First-principles data

| Formula | Space group | System | Theory | Result |
|---|---|---|---|---|
| Y6GeSb2Se3 | C2/m | - | r2SCAN+rVV10 | bandgap calculated with spin–orbit coupling (SOC) 0.00 eV |
| Ga2ZnPt5 | Cmmm | - | DFT (r2SCAN) | bandgap calculated with spin–orbit coupling (SOC) 0.00 eV |
| AgSr2Sb2 | C2/m | - | hybrid DFT (HSE06) | bandgap calculated with spin–orbit coupling (SOC) 0.00 eV |
| Sn2PdRhBa | I-4m2 | - | DFT (r2SCAN) | bandgap calculated with spin–orbit coupling (SOC) 0.00 eV |
| HfRhSn | F-43m | - | DFT (r2SCAN) | bandgap calculated with spin–orbit coupling (SOC) 0.00 eV |
| Pt3NiSe8 | R-3m | - | hybrid DFT (HSE06) | bandgap calculated with spin–orbit coupling (SOC) 0.00 eV |
| Sc4Bi2AsSe | P2/m | - | DFT (r2SCAN) | bandgap calculated with spin–orbit coupling (SOC) 0.00 eV |
| Sn3Ru4Mg | I4/mmm | - | DFT (r2SCAN) | bandgap calculated with spin–orbit coupling (SOC) 0.00 eV |
| Sb4AsTe7 | P-3m1 | - | r2SCAN+rVV10 | bandgap calculated with spin–orbit coupling (SOC) 0.00 eV |
| Pt2ScGe | P63/mmc | - | DFT (r2SCAN) | bandgap calculated with spin–orbit coupling (SOC) 0.00 eV |
| CdTlSb | Pnma | - | hybrid DFT (HSE06) | bandgap calculated with spin–orbit coupling (SOC) 0.00 eV |
| FeHfGe | Pnma | - | DFT (r2SCAN) | bandgap calculated with spin–orbit coupling (SOC) 0.00 eV |
| Ba2SbAs | Cmcm | - | hybrid DFT (HSE06) | bandgap calculated with spin–orbit coupling (SOC) 0.00 eV |
| Ag0.875Cu0.125AlTe2 | I-42d | randomly substituted solid solution | hybrid DFT (HSE06) | bandgap calculated with spin–orbit coupling (SOC) 1.95 eV; calculated band gap bowing parameter 0.25 eV |
| TaY5N6 | C2/m | - | DFT (r2SCAN) | bandgap calculated with spin–orbit coupling (SOC) 0.00 eV |
| Sb2TeSe2 | Pnma | temperature: 600, carriers: electrons, doping: 19 | r2SCAN's bands with HSE06's correction to the gap (with spin-orbit coupling) | bandgap calculated with spin–orbit coupling (SOC) 1.21 eV |